We ran OFR2 on LuB2C2 [#140] and found that its cell volume is 194.1 Å³ and its number of atoms in the cell is 20.